At the DFT-LDA level, MnRhCoAl (F-43m) shows a density of electronic states g(E) within roughly 0.2 eV on either side of the Fermi level of 0.501 states/eV per atom, an average vF of 1.655 10⁵ m/s, a spin polarization near the Fermi level of 89.10 % and a largest single-site spin moment (m_max) of 2.830 μB. At the HSE06 hybrid DFT level, the HfRuSi(010) surface (Pnma) (6.1 Å film) shows a density of electronic states g(E) within roughly 0.2 eV on either side of the Fermi level of 0.428 states/eV per atom. At the HSE06 hybrid DFT level, kotulskite (palladium monotelluride) (+2.4% biaxial strain in the (10-10) plane, other dimensions held) shows a density of electronic states g(E) within roughly 0.2 eV on either side of the Fermi level of 0.403 states/eV per atom, an average vF of 6.634 10⁵ m/s, an elastic strain energy of 15.73 meV/atom and an average in-plane stress (tensile positive) of 4.602 GPa. According to r2SCAN+D3(BJ), Pt2Cu3 (R-3m) has a density of electronic states g(E) within roughly 0.2 eV on either side of the Fermi level of 0.349 states/eV per atom. At the WC+SOC level, L12 TaCo3 (Pm-3m) (+1.5% shear strain between [001] and [110]) shows a density of electronic states g(E) within roughly 0.2 eV on either side of the Fermi level of 0.977 states/eV per atom and an average vF of 2.519 10⁵ m/s. At the r2SCAN meta-GGA level, Mg5Pd (P4/mmm) shows a density of electronic states g(E) within roughly 0.2 eV on either side of the Fermi level of 0.309 states/eV per atom, an unscreened plasma energy averaged over polarisation directions of 6.595 eV, an unscreened plasma energy in the basal plane of 6.493 eV, a c-axis unscreened plasma energy of 6.795 eV, a direction-averaged resistivity scaling figure of merit (ρ0λ) of 12.58 10⁻¹⁶ Ω m² and a bulk resistivity × MFP, basal plane of 12.62 10⁻¹⁶ Ω m². At the OFR2 level, Mo2Al3 (I4/mmm) (+2.4% biaxial strain in the (001) plane, other dimensions held) shows a density of electronic states g(E) within roughly 0.2 eV on either side of the Fermi level of 0.504 states/eV per atom, an elastic strain energy of 15.88 meV/atom and an average in-plane stress (tensile positive) of 7.055 GPa. At the DFT (PBEsol) level, a thin film exposing the (100) face of LaPtAuSi2 (about 11 Å thick (on the ordered crystal's own axes), with Pd for the outermost Au) shows a density of electronic states g(E) within roughly 0.2 eV on either side of the Fermi level of 0.504 states/eV per atom. According to DFT-LDA, HfTaSe4 (P-3m1) (+0.5% biaxial strain in the (0001) plane) has a density of electronic states g(E) within roughly 0.2 eV on either side of the Fermi level of 0.430 states/eV per atom. At the r2SCAN meta-GGA level, In7Al (Fm-3m) (remark: doubtful) shows a density of electronic states g(E) within roughly 0.2 eV on either side of the Fermi level of 0.446 states/eV per atom. According to SOGGA, the La3Co(100) surface (Pnma) (3.5 Å film) has a density of electronic states g(E) within roughly 0.2 eV on either side of the Fermi level of 1.987 states/eV per atom. According to vdW-DF-C09, ScZr3Al2 (P-4m2) (on the lattice of ScZr3Sn2) has a density of electronic states g(E) within roughly 0.2 eV on either side of the Fermi level of 0.884 states/eV per atom. At the HSE06 hybrid DFT level, Ag2In2GaSn3 (C222) (+2% biaxial strain in the (100) plane) (remark: doubtful: it relaxed to a cell whose proportions differ from the given one's by over 8%) shows a density of electronic states g(E) within roughly 0.2 eV on either side of the Fermi level of 0.342 states/eV per atom, an elastic strain energy of 4.015 meV/atom and an average in-plane stress (tensile positive) of 1.506 GPa. According to r2SCAN meta-GGA, V3Pd2Pt (P4/mmm) has a density of electronic states g(E) within roughly 0.2 eV on either side of the Fermi level of 0.793 states/eV per atom, an isotropic shear modulus μ (Hill approximation) of 116.5 GPa, an E_Hill of 299.1 GPa, an elastic stiffness c11 of 478.4 GPa, an elastic stiffness c12 of 60.03 GPa and an elastic stiffness c13 of 156.8 GPa. At the LAK level, TiMo2TaSi4 (Pmm2) (-1.5% uniaxial strain along [010]) shows a density of electronic states g(E) within roughly 0.2 eV on either side of the Fermi level of 0.436 states/eV per atom. According to optB88-vdW, BaYPd2Ga2 (P-3m1) has a density of electronic states g(E) within roughly 0.2 eV on either side of the Fermi level of 0.721 states/eV per atom. At the WC level, the Ti3S(010) surface (Cmcm) (9.2 Å film) shows a density of electronic states g(E) within roughly 0.2 eV on either side of the Fermi level of 1.088 states/eV per atom. According to DFT-LDA, a 2D form of WReS4 has a density of electronic states g(E) within roughly 0.2 eV on either side of the Fermi level of 0.464 states/eV per atom. According to HSE06 hybrid DFT, Ni2In-type MnNiSi (at 1.5 GPa) has a density of electronic states g(E) within roughly 0.2 eV on either side of the Fermi level of 0.256 states/eV per atom, a spin polarization near the Fermi level of -18.92 % and a largest single-site spin moment (m_max) of 4.024 μB. According to HSE06 hybrid DFT, CeCoGe3 (I4mm) (+0.5% uniaxial strain along [100]) has a density of electronic states g(E) within roughly 0.2 eV on either side of the Fermi level of 0.409 states/eV per atom, an elastic strain energy of 0.036 meV/atom and a uniaxial stress σ (positive in tension) of 0.509 GPa. At the HSE06 hybrid DFT level, InGeSb2 (R-3m) shows a density of electronic states g(E) within roughly 0.2 eV on either side of the Fermi level of 0.430 states/eV per atom and an average vF of 10.82 10⁵ m/s. According to optB88-vdW, Cu4GeTe5 (R-3m) (on the lattice of Sn4GeTe5) (remark: doubtful) has a density of electronic states g(E) within roughly 0.2 eV on either side of the Fermi level of 0.744 states/eV per atom. At the DFT (PBEsol) level, TiAg2 (P6/mmm) shows a density of electronic states g(E) within roughly 0.2 eV on either side of the Fermi level of 0.826 states/eV per atom, an average vF of 3.842 10⁵ m/s, an isotropic shear modulus μ (Hill approximation) of 43.12 GPa, an E_Hill of 116.6 GPa, an energy relative to the P4/nmm phase of 85.35 meV/atom and a νH of 0.352. According to HSE06 hybrid DFT, FeAuZn (P4/nmm) has a density of electronic states g(E) within roughly 0.2 eV on either side of the Fermi level of 0.290 states/eV per atom, a spin polarization near the Fermi level of -25.03 % and a largest single-site spin moment (m_max) of 3.092 μB.